## Al4SbAs3 (space group P-43m)
PBE0 results
remark: doubtful: it includes the strain energy of another functional's geometry
mixing enthalpy with respect to F$\bar{4}$3m AlAs and F$\bar{4}$3m AlSb: 32.80 meV/atom